Simulation summary

When Cu₁₁Ga₉ (C2/m) is calculated with DFT (r2SCAN), the plasma frequency ωp is 6.42 eV, the square root of the mean-square Fermi velocity is 9.76 ×10⁵ m/s, the ρ0 × λ is 12.1 ×10⁻¹⁶ Ω m², the minimum plasma frequency is 5.60 eV, the ωp,max is 7.22 eV and the ρλ along the most favorable axis is 9.78 ×10⁻¹⁶ Ω m².